r2SCAN+U predicts that V3O4 (I41md) has a stabilization energy of the best altermagnetic state over the best non-altermagnetic state of 1.3 meV per magnetic atom.